Calculated properties

## hexagonal Ba-Li-Sn compound BaLiSn (space group #194)
DFT-PBEsol results
lowest optical phonon at the zone centre (negative if imaginary): -32.26 cm⁻¹